Computed values

formula, space group, theory, result
tetragonal Cd1 Cu2 Sn1 Te4, I-42m, HSE06+D3, HSE06 bulk modulus 55 GPa; shear modulus (HSE06) 21 GPa; HSE06 Young's modulus 55 GPa; mean sound speed 2.042 km/s; minimum shear modulus 12.2 GPa
orthorhombic Ba2 Ga1 S5 Sb1, Pnma, HSE06, HSE06 bulk modulus 28 GPa; shear modulus (HSE06) 18 GPa; HSE06 Young's modulus 44 GPa
monoclinic In2 Se3 Tl2, P2_1/c, HSE06+D3, HSE06 bulk modulus 32 GPa; shear modulus (HSE06) 15 GPa; HSE06 Young's modulus 38 GPa; mean sound speed 1.6 km/s; minimum shear modulus 7.6 GPa